Q: What does DFT-LDA give for a nanosheet of TaWS4 (Pm, #6) (layer number N = 1)?
A: The electronic density of states near the Fermi level (within about 0.2 eV) is 0.432 states/eV per atom.

Q: What does r²SCAN give for SnPtS2Se2 (P3m1, #156)?
A: The calculated band-gap energy is 0.23 eV.

Task: estimate the r²SCAN result for aluminum on the silicon site (AlSi) in GeSi2O6 (C2, #5) (1 of 8 replaced).
Answer: calculated maximum gap around the Fermi energy 4.872 eV and calculated gap between the highest occupied and lowest unoccupied levels 0.037 eV

Task: estimate the r²SCAN result for SrAlCH (P3m1, #156).
Answer: enthalpy of formation -0.21 eV/atom

Task: estimate the r2SCAN+U result for Ba2La2Mn4O11 (Cmmm, #65).
Answer: ρ 6.40 g cm⁻³ and signed distance to the hull of all other phases (positive above) -23 meV/atom

Task: estimate the DFT-LDA result for MoTc2C (R-3m, #166).
Answer: TD-DFT optical penetration depth δ_p at λ = 30.4 nm 10.8 nm, TD-DFT optical penetration depth δ_p at λ = 58.4 nm 5.2 nm, TD-DFT reflectivity R at λ = 30.4 nm 1.23 % and TD-DFT reflectivity R at λ = 58.4 nm 31.3 %

Q: What does HSE give for AuO (C2/m, #12)?
A: The calculated minimum direct band gap is 1.35 eV.

Q: What does r2SCAN+U give for Fe2Mo3O12 (Imm2)?
A: The maximum local magnetic moment is 3.79 μ_B, the magnetisation μ_0M is 0.00 T and the energy by which FM order is favored over the best competing order is -3 meV per magnetic atom.
Experimentally, Fe2Mo3O12 (P21/c) has an ordered moment of 4.34 μB (for Fe, neutron diffraction).